DFT results

| Formula | Symmetry | Method | Result |
|---|---|---|---|
| AlIn$_{2}$GaTe$_{4}$ | I222 | r²SCAN | unit cell volume (16 atoms) 493.5 Å³ |
| AuAg | P-6m2 | r²SCAN | unit cell volume (2 atoms) 34.83 Å³ |
| Na$_{4}$BaAs$_{2}$ | R-3m | GGA-PBEsol | unit cell volume (hexagonal axes) 555.5 Å³; number of atoms in the cell 21 |
| La$_{3}$SnN | Pm-3m | BEEF-vdW | unit cell volume (Z = 1) 134.7 Å³; volume per atom 26.94 Å³ |
| defect chalcopyrite HgIn2Te4 | I-4 | DFT-LDA | unit cell volume (14 atoms) 472.7 Å³ |
| Pd$_{16}$B$_{3}$ | C2/c | r²SCAN | unit cell volume 1056 Å³; number of formula units Z 4 |
| Sc$_{5}$NbN$_{6}$ | C2/m | r²SCAN | unit cell volume (24 atoms) 267.6 Å³ |
| Ba4NiRe2O12 | R-3m | r2SCAN+U | unit cell volume (hexagonal axes, Z = 3) 780.9 Å³; volume per atom 13.70 Å³ |
| B$_{3}$Al$_{3}$As$_{3}$Bi$_{2}$Sb | Cm | MACE-MPA-0 (machine-learned potential) | unit cell volume 524.1 Å³; number of atoms in the cell 24 |
| PbMgSSe | P6$_{3}$mc | rev-vdW-DF2 | unit cell volume (Z = 2) 218.4 Å³ |
| CeSbS | P4/nmm | r2SCAN+rVV10 | unit cell volume (6 atoms) 152.8 Å³ |
| Cr$_{3}$Al$_{4}$ | I4/mmm | SCAN | unit cell volume 185.8 Å³; number of formula units Z 2; volume per atom 13.27 Å³ |
| In$_{3}$AlGaAs$_{5}$ | Cm | PET-MAD-S 1.6 (machine-learned potential) | unit cell volume 521.3 Å³; number of formula units Z 2 |
| CaZnGe2 | P-3m1 | r²SCAN | unit cell volume 174.1 Å³; number of atoms in the cell 8 |
| ScTiZn | P4/nmm | HISS | unit cell volume 109.6 Å³; number of atoms in the cell 6 |
| hexagonal germanium oxide | - | rSCAN | unit cell volume (Z = 3) 121.6 Å³ |